{"formula": "Sc2Ni9In", "sg": "R-3m", "xc": "DFT-r2SCAN", "density of states at the Fermi energy [per eV per atom]": 0.82}
{"formula": "BaZr2F10", "sg": "C2/c", "xc": "DFT-r2SCAN", "average electron effective mass [mₑ]": 4.10}
{"formula": "Hf2NbSb", "sg": "P4/mmm", "xc": "DFT-r2SCAN", "elastic constant C11 [GPa]": 212, "elastic constant C12 [GPa]": 108, "elastic constant C13 [GPa]": 78.5, "elastic constant C33 [GPa]": 255, "elastic constant C44 [GPa]": 74.1, "elastic constant C66 [GPa]": 87.3}
{"formula": "Fe2B(111)", "sg": "Fddd", "case": "Fe-terminated, with 2 Fe beneath", "xc": "DFT-r2SCAN", "outward relaxation of surface Fe atoms relative to the slab center [Å]": -0.18}